Calculations on CaCdZn₁₀ (P6/mmm, hexagonal) with DFT (PBE) yield a cell volume V of 212.0 Å³, a number of atoms in the cell of 12 and a volume per atom of 17.67 Å³. With DFT (r2SCAN), we obtain for Mg₃Al (Pm-3m, cubic) a cell volume V of 82.66 Å³ and a number of atoms in the cell of 4. With DFT-LDA, we obtain for ZnAg₃ (P6₃/mmc, hexagonal) a cell volume V of 121.7 Å³ and a number of formula units Z of 2. Calculations on YNbN₂O (Pmc2₁, orthorhombic) with LAK yield a cell volume V (Z = 2) of 134.1 Å³. Calculations on Cs₂InCrI₂Cl₄ (I4/mmm, tetragonal) with hybrid DFT (HSE06) yield a cell volume V (20 atoms) of 724.9 Å³ and a volume per atom of 36.25 Å³. With r2SCAN+rVV10, we obtain for VNi₃P (P4/nmm, tetragonal) a cell volume V of 110.3 Å³ and a number of formula units Z of 2. With DFT (PBEsol), we obtain for BaMnSb (P4/nmm) (remark: not the ground state) a cell volume V (Z = 2) of 169.0 Å³. Calculations on Ag₄AuSn (C2, monoclinic) with DFT (PBEsol) yield a cell volume V (Z = 2) of 211.3 Å³. Calculations on Mg2RuCu (P4/mmm) with DFT (PBEsol) yield a cell volume V (4 atoms) of 58.79 Å³. Calculations on TiSiC₂ (P3m1, trigonal) with DFT (r2SCAN) yield a cell volume V of 93.45 Å³, a number of formula units Z of 2 and a volume per atom of 11.68 Å³. With MACE-MPA-0 (machine-learned potential), we obtain for SrMgB8 (Pmn21) a cell volume V (Z = 2) of 199.2 Å³. Calculations on Zr5In2C3 (R-3m) with hybrid DFT (HSE06) yield a cell volume V (hexagonal axes, Z = 3) of 515.5 Å³ and a volume per atom of 17.18 Å³. With DFT (r2SCAN), we obtain for ordered Cd₀.₂Zn₀.₈S (R3m, rhombohedral) a cell volume V (hexagonal axes, 30 atoms) of 619.3 Å³. With DFT (PBEsol), we obtain for Ru₂IrNiSi₈ (P2/m, monoclinic) a cell volume V of 173.8 Å³, a number of formula units Z of 1 and a volume per atom of 14.48 Å³. With DFT (PBEsol), we obtain for MgPdO₃ (P6₃22, hexagonal) a cell volume V of 111.4 Å³ and a number of atoms in the cell of 10. Calculations on TlGeS₃ (P-31m, trigonal) with PET-OMAD-S+D3(BJ) (machine-learned potential) yield a cell volume V of 212.7 Å³ and a number of atoms in the cell of 10. With MACE-MPA-0 (machine-learned potential), we obtain for In4AsPSb2 (I-4) a cell volume V of 507.6 Å³ and a number of atoms in the cell of 16. Calculations on YNi₂Bi₂ (P-3m1, trigonal) with DFT (r2SCAN) yield a cell volume V (5 atoms) of 109.8 Å³ and a volume per atom of 21.95 Å³. With DFT (PBEsol), we obtain for K₂Hg₂PSb (P-6m2, hexagonal) a cell volume V (6 atoms) of 185.0 Å³. With DFT (r2SCAN), we obtain for Li4Tl2ICl5 (I-42m) a cell volume V (24 atoms) of 601.1 Å³. With DFT (r2SCAN), we obtain for BaBe(PO₄)F (Cc, monoclinic) a cell volume V (32 atoms) of 398.7 Å³ and a volume per atom of 12.46 Å³. With vdW-DF, we obtain for VMoZn₆ (P4/mmm, tetragonal) a cell volume V of 117.2 Å³ and a number of formula units Z of 1. With DFT (PBEsol), we obtain for Ni₃AgCoCuSn₂ (Pm, monoclinic) a cell volume V (Z = 1) of 107.9 Å³. Calculations on SrThAs2 (Fd-3m) with r2SCAN+rVV10 yield a cell volume V of 1876 Å³ and a number of formula units Z of 16. With r2SCAN+rVV10, we obtain for Na3LiP2O7 (C2221) a cell volume V (52 atoms) of 595.9 Å³. Calculations on zinc tetracyanonickelate (P4/nmm, tetragonal) with DFT (r2SCAN) yield a cell volume V of 342.4 Å³, a number of atoms in the cell of 20 and a volume per atom of 17.12 Å³. Calculations on CaCoP₂O₇ (P-1, triclinic) with r2SCAN+U yield a cell volume V (22 atoms) of 249.0 Å³ and a volume per atom of 11.32 Å³. With DFT (r2SCAN), we obtain for cubic strontium germanate a cell volume V of 55.00 Å³ and a number of atoms in the cell of 5. With PET-OMAD-S (machine-learned potential), we obtain for Hg₂Zn₂S₃Se (P3m1, trigonal) a cell volume V of 183.2 Å³, a number of formula units Z of 1 and a volume per atom of 22.90 Å³. Calculations on zinc aluminum selenide (Pm, monoclinic) with r2SCAN+rVV10 yield a cell volume V (Z = 1) of 167.2 Å³ and a volume per atom of 23.88 Å³. Calculations on BaSrYCu4O8 (Amm2) with DFT (r2SCAN) yield a cell volume V (30 atoms) of 391.8 Å³ and a volume per atom of 13.06 Å³. With HSE06+D3, we obtain for (OF₂)(CF₄) (P2₁, monoclinic) a cell volume V of 261.6 Å³, a number of atoms in the cell of 16 and a volume per atom of 16.35 Å³.